1. Ca(SCN)2·2H2O (Pnma, orthorhombic): r²SCAN+rVV10 cell volume V (52 atoms) 705.1 Å³, volume per atom 13.56 Å³
2. Ti4ZnPbC2 (P-6m2): DFT (PBE) unit-cell volume (8 atoms) 118.9 Å³, volume per atom 14.86 Å³
3. Sn3C (P6_3mc, hexagonal): DFT (LDA) unit cell volume 180.2 Å³, number of formula units Z 2
4. Be3ZnCd2S4Se2 (P1): DFT (PBEsol) unit cell volume 225.4 Å³, number of atoms in the cell 12